Simulation summary

We ran LDA on beta-cesium chloride (CsCl) and found that its average linear CTE at 300 K is 26.17 ×10⁻⁶ K⁻¹, its mode-averaged Grüneisen parameter at T = 300 K is 1.437, its C_P(T = 300 K) is 50.70 J/(mol K) and its entropy at 298.15 K is 100.12 J/(mol K). When CsCl (Pm-3m) is measured, the linear thermal expansion coefficient is 50 10⁻⁶/K (298 K) and the Grüneisen parameter is 1.97 (at normal volume (V/V0 = 1)). When CsCl (bcc, Pm-3m) is measured, the heat capacity is 52.5 J/(mol K) (298 K). When CsCl (cubic, Pm-3m) is measured, the standard entropy is 101.2 J/(mol K) (298 K).

We ran PET-OMAD-S (machine-learned potential) on rock-salt RbI [Fm-3m] and found that its average linear CTE at 300 K is 43.62 ×10⁻⁶ K⁻¹, its mode-averaged Grüneisen parameter at T = 300 K is 1.663, its C_P(T = 300 K) is 52.82 J/(mol K) and its entropy at 298.15 K is 120.52 J/(mol K). In experiments on it, the linear thermal expansion coefficient is 39 10⁻⁶/K (rocksalt, 293 K), the Grüneisen parameter is 1.51 (300 K), the heat capacity is 12.5 cal/(mol K) (298 K) and the standard entropy is 118.4 J/(mol K) (298 K).

When ScAu [Pm-3m] is calculated with PBEsol, the average linear CTE at 300 K is 13.99 ×10⁻⁶ K⁻¹, the mode-averaged Grüneisen parameter at T = 300 K is 2.280, the C_P(T = 300 K) is 50.58 J/(mol K) and the entropy at 298.15 K is 93.78 J/(mol K).

We ran PBEsol on HfNi4Sn4Ti3 [P-43m] and found that its average linear CTE at 300 K is 8.368 ×10⁻⁶ K⁻¹, its mode-averaged Grüneisen parameter at T = 300 K is 1.559, its C_P(T = 300 K) is 281.3 J/(mol K) and its entropy at 298.15 K is 358.9 J/(mol K).